DFT results

According to r²SCAN+rVV10 with HSE06 band edges, Mg3CdTe4 (P-43m) has a n type limit below conduction band of 0.16 eV.